Simulation summary

compound & symmetry & case & functional & remark & result \\
\hline
HZO & Pc & substitutional tungsten impurity at the hafnium site (WHf), chemically ordered alloy & r²SCAN & some electrons of W_Hf(-3) may be the host's own; some electrons of W_Hf(-4) may be the host's own & trap level Et − Ev (−4/−3) 4.55 eV \\
half-Heusler LiCdSb & - & - & r2SCAN+rVV10 & - & calculated direct gap Eg^dir 0.81 eV; calculated band gap including spin-orbit coupling 0.61 eV \\